First-principles data

Ga3In2P4Sb [Cm]; r2SCAN; volume of the unit cell (20 atoms) 477.7 Å³; volume per atom 23.88 Å³